Crystal, Space group, System, Theory, Minimum optical phonon frequency ω_min at the Γ point (imaginary modes negative) [cm^-1]
KC, Immm, -, PBEsol, 113.6
InGa2Al2As5, I-4m2, -, GFN1-xTB (tight binding), 28.10
C15 TiCo2, "Fd-3m, #227", +3.6% shear strain between [001] and [110], HSE06, -94.56
hexagonal Zr3CoNi2Zn3, "P-62m, #189", -, PBEsol, 119.5